DFT results

r2SCAN meta-GGA gives CaGa2Al (space group Cmcm, No. 63) a mean Bader atomic volume of calcium of 14.0 Å^3, a mean Bader atomic volume of gallium of 25.2 Å^3 and a mean Bader atomic volume of aluminum of 16.1 Å^3.